Calculated properties

formula & symmetry & experiment & method & remark & result \\
\hline
NbO & No. 129 & NbO (ordered defect NaCl, Pm-3m): Sommerfeld coefficient = 2.48 mJ/(mol K²) & PBEsol+DMFT & - & electronic heat capacity coefficient 4.130 mJ/(mol K²) \\
Bi2MnSbO8 & Cmmm & - & r2SCAN+U & - & E_above_hull 156 meV per atom; DOS at the Fermi level 0.19 per eV per atom; γ$_{band}$ 5.4 mJ/(mol K²); mass density 7.63 g/cm³; formation energy E$_f$ calculated with spin–orbit coupling (SOC) -1.337 eV atom⁻¹ \\
PtAg$_{14}$Au & No. 38 & - & r²SCAN & - & E_above_hull 10 meV per atom; atomization energy per atom 3.10 eV atom⁻¹; DOS at the Fermi level 0.30 per eV per atom; γ$_{band}$ 11.2 mJ/(mol K²); mass density 11.53 g/cm³; formation energy E$_f$ calculated with spin–orbit coupling (SOC) -0.016 eV atom⁻¹ \\
rhombohedral CsGeCl$_3$ & - & - & r2SCAN+rVV10 & - & phonon entropy S$_{ph}$(50 K) 54.0 J/(mol K); phonon entropy S$_{ph}$(100 K) 111.5 J/(mol K); phonon entropy S$_{ph}$(200 K) 186.0 J/(mol K); phonon entropy S$_{ph}$(298 K) 233.5 J/(mol K); phonon entropy S$_{ph}$(600 K) 319.0 J/(mol K); phonon entropy S$_{ph}$(1000 K) 382.5 J/(mol K) \\
glassy ZrCo (atomic ratio Zr:Co = 65:35) & - & - & r²SCAN & a learned potential made the glass & S$_{vib}$(300 K) 4.46 k_B per atom; zero-point energy per atom 26.7 meV per atom \\
cubic VN & - & Sommerfeld coefficient = 8.6 mJ/(mol K²) (B1, low-temperature specific heat) & PBEsol+DMFT & - & electronic heat capacity coefficient 5.976 mJ/(mol K²) \\
NdNiO$_3$ & No. 62 & - & r2SCAN+U & - & E_above_hull 0.0 meV per atom; DOS at the Fermi level 0.12 per eV per atom; γ$_{band}$ 1.40 mJ/(mol K²); mass density 7.48 g/cm³; net non-4f magnetic moment 1 μB per formula unit \\
LaYFe10 & Pmmm & - & r²SCAN & - & E_above_hull 74 meV per atom; atomization energy per atom 4.49 eV atom⁻¹; DOS at the Fermi level 0.77 per eV per atom; γ$_{band}$ 21.8 mJ/(mol K²); mass density 7.04 g/cm³ \\
NiGaSe$_2$ & No. 31 & - & PBEsol+DMFT & - & electronic heat capacity coefficient 19.404 mJ/(mol K²) \\
WNiRu$_2$ & No. 123 & - & r²SCAN & - & E_above_hull 29 meV per atom; atomization energy per atom 6.33 eV atom⁻¹; DOS at the Fermi level 0.49 per eV per atom; γ$_{band}$ 4.64 mJ/(mol K²); mass density 13.89 g/cm³; formation energy E$_f$ calculated with spin–orbit coupling (SOC) -0.023 eV atom⁻¹ \\
Hf$_4$TiN$_4$ & No. 87 & - & PBEsol+DMFT & - & electronic heat capacity coefficient 12.564 mJ/(mol K²) \\
Rh$_6$IrPt$_5$ & No. 71 & - & r²SCAN & - & E_above_hull 16 meV per atom; atomization energy per atom 5.70 eV atom⁻¹; DOS at the Fermi level 1.48 per eV per atom; γ$_{band}$ 42.0 mJ/(mol K²); mass density 17.16 g/cm³; formation energy E$_f$ calculated with spin–orbit coupling (SOC) -0.032 eV atom⁻¹ \\
Pt$_4$Zn$_4$Ga$_3$ & No. 71 & - & r²SCAN & - & E_above_hull 116 meV per atom; atomization energy per atom 3.84 eV atom⁻¹; DOS at the Fermi level 0.37 per eV per atom; γ$_{band}$ 9.7 mJ/(mol K²); mass density 12.15 g/cm³; formation energy E$_f$ calculated with spin–orbit coupling (SOC) -0.447 eV atom⁻¹ \\
Cr$_4$FeIr$_4$ & No. 44 & - & PBEsol+DMFT & - & electronic heat capacity coefficient 36.756 mJ/(mol K²) \\
Y$_7$Au$_3$ & No. 186 & - & r²SCAN & - & E_above_hull 41 meV per atom; atomization energy per atom 4.51 eV atom⁻¹; DOS at the Fermi level 0.88 per eV per atom; γ$_{band}$ 20.8 mJ/(mol K²); mass density 7.14 g/cm³; formation energy E$_f$ calculated with spin–orbit coupling (SOC) -0.634 eV atom⁻¹ \\
SrBi$_3$ & No. 221 & - & r2SCAN+rVV10, harmonic & - & r2SCAN ratio of the top to the bottom of the first phonon gap (1 if gapless) 1.13; vibrational zero-point energy at the r²SCAN level 11.8 meV per atom; vibrational contribution to the entropy at 298 K using the r²SCAN functional 230.4 J/(mol K) \\